[PBE+D3(BJ)] zinc-blende InSb: cell volume = 284.1 Å³, number of formula units Z = 4
[DFT (r2SCAN)] Mn3Ta [Fm-3m]: unit-cell volume = 238.4 Å³, number of atoms in the cell = 16, volume per atom = 14.90 Å³
[DFT (r2SCAN)] NaSc3Se4 [P63/mmc]: conventional cell volume (16 atoms) = 348.2 Å³
[r²SCAN+rVV10] CoHO2 [R3m]: volume of the unit cell (hexagonal axes) = 91.20 Å³, number of formula units Z = 3
[DFT-PBEsol] Al6BN8Sc [P3m1]: unit cell volume = 165.8 Å³, number of formula units Z = 1
[DFT (r2SCAN)] Ir3Zn2B2 [P-4m2]: unit cell volume = 85.40 Å³, number of atoms in the cell = 7, volume per atom = 12.20 Å³
[DFT-PBE] In3PAsSb [P3m1]: unit-cell volume (Z = 1) = 184.4 Å³, volume per atom = 30.73 Å³
[DFT (r2SCAN)] BiVO4 [I41/acd]: unit-cell volume (Z = 16) = 1364 Å³
[PW91] SrAl2Si2 [P-3m1]: volume of the conventional unit cell (Z = 1) = 114.1 Å³
[r²SCAN+U] tetragonal Fe8O23Sr8: cell volume (78 atoms) = 920.4 Å³
[r²SCAN+rVV10] Sr2CuH5 [Ama2]: unit cell volume (32 atoms) = 432.0 Å³
[DFT-PBE] Nd3Tl5 [Cmcm]: volume of the conventional unit cell (Z = 4) = 932.5 Å³
[DFT (r2SCAN)] Li2Be2SiTe5 [C2]: cell volume V = 527.6 Å³, number of formula units Z = 2
[DFT-PBEsol] MoNRe [P63mc]: volume of the unit cell = 68.88 Å³, number of atoms in the cell = 6, volume per atom = 11.48 Å³
[DFT (r2SCAN)] AsBaMn2Sb [I4mm] (remark: not the ground state; doubtful: it relaxed to a cell whose proportions differ from the given one's by over 8%): unit cell volume (Z = 2) = 263.8 Å³
[r²SCAN+rVV10] CuIn3P2Te2 [P-4m2]: volume of the conventional unit cell (8 atoms) = 220.5 Å³
[MACE-MPA-0 (machine-learned potential)] CGe3Si [Imm2]: unit cell volume (Z = 4) = 349.6 Å³, volume per atom = 17.48 Å³
[MACE-MPA-0 (machine-learned potential)] FeO3Sb [R3m] (remark: not the ground state): volume of the conventional unit cell (hexagonal axes) = 210.2 Å³, number of atoms in the cell = 15, volume per atom = 14.02 Å³
[N12] LuPdSi [P63/mmc]: unit-cell volume = 105.2 Å³, number of atoms in the cell = 6
[MACE-MPA-0 (machine-learned potential)] Co2FeNi2 [Cm]: unit cell volume (10 atoms) = 111.7 Å³
[SevenNet-l3i5 (machine-learned potential)] BiF6V [R-3]: unit cell volume (hexagonal axes) = 421.8 Å³, number of formula units Z = 3, volume per atom = 17.58 Å³
[PET-OMat-S (machine-learned potential)] Ca2IrMg3 [P63/mmc]: unit-cell volume = 282.5 Å³, number of formula units Z = 2
[DFT-PBEsol] AgAuK2O4 [Amm2]: unit-cell volume = 303.7 Å³, number of atoms in the cell = 16, volume per atom = 18.98 Å³
[DFT (LDA)] CsF3In [Fm-3m]: unit-cell volume = 762.6 Å³, number of formula units Z = 8
[hybrid DFT (HSE06)] Cu4RhTi [F-43m]: volume of the unit cell = 304.5 Å³, number of formula units Z = 4, volume per atom = 12.69 Å³
[r²SCAN+rVV10] HfTiC2 [R-3m]: volume of the conventional unit cell (hexagonal axes, 12 atoms) = 135.2 Å³
[DFT (r2SCAN)] Ga3Ge2Ni3 [R3m]: unit-cell volume (hexagonal axes) = 339.6 Å³, number of atoms in the cell = 24
[hybrid DFT (HSE06)] ScNi2Al [P63/mmc]: unit cell volume (Z = 2) = 115.4 Å³
[MACE-MPA-0 (machine-learned potential)] Nb3Pt2V3 [Pmm2]: conventional cell volume (8 atoms) = 126.9 Å³
[rev-vdW-DF2] PtS2SnTe2 [P2/m]: volume of the unit cell (Z = 1) = 150.0 Å³, volume per atom = 25.00 Å³
[r²SCAN+rVV10] SiP2O7 [P63/m]: cell volume (Z = 2) = 228.8 Å³
[vdW-DF3-opt1] As2CsMg3PZn [Pmm2]: unit cell volume (8 atoms) = 195.2 Å³